First-principles data

- NpMn2Si2 in I4/mmm: DFT (r2SCAN) elastic constant (C11) 161 GPa, elastic constant (C12) 48.5 GPa, elastic constant (C13) 44.7 GPa, elastic constant (C33) 180 GPa, elastic constant (C44) 91.7 GPa, elastic constant (C66) 88.4 GPa
- Cu2RuO5 in P4mm: hybrid DFT (HSE06) computed least direct gap 3.17 eV
- CsAuS2 in P4/mbm: DFT (PBEsol) formation energy -0.62 eV per atom
- Si0.71P0.29Ox glass: r2SCAN with HSE06's shift (remark: a learned potential made the glass) computed Tauc gap 7.48 eV, refractive index at 633 nm 1.493
- PaCuP2 in I4/mmm: DFT (r2SCAN) volume 16.9 Å³ per atom
- NaYMgWO6 in Pc: DFT (r2SCAN) shear modulus 78 GPa, Young's modulus 198 GPa
- K2Se(110) [Fm-3m] on top of LaN(100) [Fm-3m]: r2SCAN+rVV10 work of separation 0.449 J/m², shortest distance across 3.13 Å, interface dipole -0.328 eV
- CuRuO3 in Im-3: r2SCAN+U interband ε2 (3 eV) 5.6, interband ε2 (5 eV) 6.5
- Li2UAt6 in P-31m: r2SCAN+rVV10 electrons per atom (filled shells, U 6d) 2.3, band centre from the valence band top (filled shells, U 6d) -3.03 eV, electrons per atom (filled shells, U 5f) 2.9, band centre from the valence band top (filled shells, U 5f) -0.55 eV, electrons per atom (filled shells, At 6p) 5.3, band centre from the valence band top (filled shells, At 6p) -1.78 eV
- PdAg12Au3 in P4/mmm: DFT (r2SCAN) states at the Fermi level 0.25 per eV per atom
- CsAg2VSe4 in Ama2: r2SCAN+rVV10 energy above hull 3 meV/atom, cohesive energy 3.58 eV/atom, density 5.11 g/cm³
- Mo2O3 in R-3c: r2SCANh computed least direct gap 0.20 eV, density 7.44 g/cm³